First-principles data

Fe6CoPt5 in Immm, #71 was studied in r2SCAN, where its states at the Fermi level per eV per atom of its element (Fe 3d) equals 0.95, its states at the Fermi level per eV per atom of its element (Co 3d) equals 0.48 and its states at the Fermi level per eV per atom of its element (Pt 5d) equals 0.23.
Within r2SCAN, SrCu3In3 in Pmmn, #59 is found to have a states at the Fermi level per eV per atom of its element (Sr 4d) of 0.37, a states at the Fermi level per eV per atom of its element (Cu 3d) of 0.077, a states at the Fermi level per eV per atom of its element (In 5s) of 0.062 and a states at the Fermi level per eV per atom of its element (In 5p) of 0.36.